First-principles data

When NbMo [Pm3̄m, no. 221] (-1% uniaxial strain along [110]) is calculated with PET-OMAD-S (machine-learned potential) (remark: without LO-TO splitting), the maximum zone-center phonon frequency (no LO-TO splitting) is 249 cm-1. When CsRbTeSe3 [C2/m] is calculated with r²SCAN+rVV10, the n(Cs 5p) per atom summed over filled states is 6.0, the band center ε_5p − E_VBM of occupied Cs states is -7.76 eV, the n(Rb 4p) per atom summed over filled states is 6.0, the band center ε_4p − E_VBM of occupied Rb states is -10.12 eV, the n(Te 5s) per atom summed over filled states is 1.8 and the band center ε_5s − E_VBM of occupied Te states is -11.71 eV. We ran r²SCAN+U on Rb₄FeCrO₈ [P2₁/m, no. 11] (remark: the magnetic order is undecided) and found that its maximum local magnetic moment is 1.43 μ_B, its saturation magnetization is 0.09 T and its energy gain of the FM state over the most stable alternative spin configuration is 0.0 meV per magnetic atom. When Nb₈Ru [I4/mmm, no. 139] is calculated with PBEsol, the enthalpy of formation is -0.1 eV atom⁻¹. When RbSr₂PuO₅ [Immm, no. 71] is calculated with r²SCAN+U, the largest sphere-integrated spin magnetic moment is 2.77 μ_B. We ran r²SCAN+D3(BJ)-ATM on barium aluminum tantalate (Ba₂AlTaO₆) [Fm3̄m, no. 225] and found that its wavenumber of the lowest-lying optical phonon at the Brillouin zone centre (negative if imaginary) is 142.0 cm-1, its ε_∞ (isotropic average) is 4.331, its static refractive index n(0) averaged over directions is 2.081 and its birefringence Δn (n_e − n_o) is 0.000. We ran r2SCAN on L12 Pd₃Au [Pm3̄m, no. 221] and found that its modulus of rigidity is 47.7 GPa, its Young's modulus is 131 GPa, its lateral contraction ratio ν is 0.37, its density is 13.8 g/cm³, its bulk modulus is 174 GPa and its universal anisotropic index is 1.5. When BeGeP2 [I-42d] is calculated with HSE06, the calculated lowest direct bandgap is 1.92 eV and the calculated electronic band gap E_g with SOC included is 1.58 eV. When an Au (111)/V₃B₄ (001) stack is calculated with r²SCAN+rVV10, the W_sep is 3.49 J m⁻², the shortest film–substrate distance is 2.57 Å and the ΔΦ (Au relative to V₃B₄) is 1.13 eV. When BaSr₄Zn [P4/mmm, no. 123] is calculated with r2SCAN, the intraband plasma frequency is 2.60 eV, the root mean square (RMS) electron velocity on the Fermi surface is 4.37 ×10⁵ m/s, the resistivity–mean free path product (ρλ) is 35.2 ×10⁻¹⁶ Ω m², the lowest Drude plasma frequency is 1.66 eV, the maximum Drude plasma frequency is 2.96 eV and the ρλ along the most favorable axis is 27.6 ×10⁻¹⁶ Ω m². When Ba₂CuZn [P6₃/mmc, no. 194] is calculated with HSE06, the calculated energy band gap is 0.0 eV. When MgPt₂Zn₃ [P6/mmm, no. 191] is calculated with r2SCAN, the volume is 17 Å^3/atom. When Ce₄CNH₂ [P2/m, no. 10] is calculated with r2SCAN, the average Bader volume of Ce is 22.1 Å3, the average Bader volume of C is 16.2 Å3, the average Bader volume of N is 14.0 Å3 and the average Bader volume of H is 9.5 Å3. We ran r²SCAN+rVV10 with HSE06 band edges on a Sb_Te center in Na₁₄Mg₂Te₉ [P3̄, no. 147] (site 6g at 0.05 0.69 0.66) and found that its PL band width W(300 K) for hole capture by the -1 state is 0.37 eV. We ran r²SCAN+rVV10 on a Ti₃AlC₂ (0001)/InGaSb₂ (100) [zincblende (110)] stack (remark: this method failed a lab check: work of separation) and found that its W_sep is 2.65 J m⁻². When Co3RuB4 [Pm] is calculated with r2SCAN, the density is 8.16 g/cm³, the energy relative to the most stable decomposition products is 65 meV atom⁻¹, the E_coh is 5.89 eV atom⁻¹ and the DOS(E_F) is 0.39 per eV per atom. We ran r²SCAN+rVV10 on Sn₅Ge₃Br₁₆ [Cm, no. 8] and found that its volume is 34 Å^3/atom. We ran HSE06 on Cs2BeBr4 [P21/m] and found that its calculated lowest direct bandgap is 5.75 eV and its calculated electronic band gap E_g with SOC included is 5.66 eV. We ran HSE06 on the (001) surface of lanthanum orthoantimonate (LaSbO₄) [C2/c, no. 15] (10.2 Å film) and found that its surface ionisation energy is 6.7 eV. When ZrOsSi [Pnma, no. 62] is calculated with r2SCAN, the elastic constant C11 is 328 GPa, the elastic constant C12 is 112 GPa, the elastic constant C13 is 172 GPa, the elastic constant C22 is 336 GPa, the elastic constant C23 is 183 GPa and the elastic constant C33 is 351 GPa. We ran r²SCAN+rVV10 on C₁₄H₁₅ClN₂O₂S [P1̄, no. 2] and found that its n(N 2p) per atom summed over filled states is 3.6, its band center ε_2p − E_VBM of occupied N states is -5.93 eV, its n(S 3p) per atom summed over filled states is 4.4, its band center ε_3p − E_VBM of occupied S states is -1.23 eV, its n(Cl 3p) per atom summed over filled states is 5.1 and its band center ε_3p − E_VBM of occupied Cl states is -3.40 eV. We ran HSEsol on the (100) surface of Mo₂RuTe₄ [P1̄, no. 2] (13.8 Å film) and found that its surface EA is 4.3 eV. When Bi₃B₇O₁₂ [P1̄, no. 2] is calculated with r²SCAN+SOC, the r2SCAN band gap with spin-orbit coupling is 0.35 eV. When Cs2SrI2Cl2 [I4/mmm] is calculated with r²SCAN shifted to the HSE06 gap+SOC, the refractive index at 589 nm (E ⊥ c) is 1.74 and the refractive index along the c axis at 589 nm is 1.78.